First-principles data

bilayer with HfSSe on top of Mo0.5W0.5Se2 by r²SCAN+rVV10 -> E_bind 15.66 meV/Å², interlayer separation 3.526 angstrom, interface dipole 0.057 eV